We ran DFT-r2SCAN on LaFe4Al8 in I4/mmm, no. 139 and found that its average on-site force constant of La is 151 N/m, its average on-site force constant of Fe is 148 N/m and its average on-site force constant of Al is 118 N/m.